Calculated properties

Task: estimate the rev-vdW-DF2 result for rhombohedral Hf3S5Te (R3, #146).
Answer: formation energy -1.64 eV per atom

Task: estimate the r2SCAN+rVV10 result for neutral V(Nb) in 1T-niobium disulfide (niobium chemical potential at its upper limit).
Answer: unrelaxed formation energy 5.02 eV and change of net moment 0.0 μB

Task: estimate the hybrid DFT (HSE06) result for orthorhombic silver orthovanadate (Ag3VO4) (Cmcm, #63).
Answer: calculated least direct gap 2.86 eV, density 5.67 g/cm³ and energy above competing phases 21 meV/atom

Q: What does DFT (r2SCAN) give for hexagonal Nb4As3Se (P-6m2, #187) (spin-orbit: if heavy)?
A: The phonon-limited resistivity at 300 K along the best direction in r2SCAN, with any correction for spin-orbit coupling is 18.80 μΩ cm, the ratio of the highest to the lowest resistivity by direction in r2SCAN, with any correction for spin-orbit coupling is 1.55, the phonon-limited resistivity at 77 K by Ziman's formula in r2SCAN, with any correction for spin-orbit coupling is 3.02 μΩ cm, the rise of the phonon-limited resistivity with temperature at 300 K in r2SCAN, with any correction for spin-orbit coupling is 0.377 % per K, the Drude lifetime of the electrons at 300 K in r2SCAN, with any correction for spin-orbit coupling is 22.2 fs and the plasma energy in r2SCAN, with any correction for spin-orbit coupling is 3.00 eV.